| compound | symmetry | theory | exfoliation energy [meV/Å²] | exfoliation energy [meV/atom] | layer ionisation energy [eV] |
|---|---|---|---|---|---|
| C5H8NO4Tl | P2_1, No. 4 | r2SCAN+rVV10 | 34.7 | 23 | 4.73 |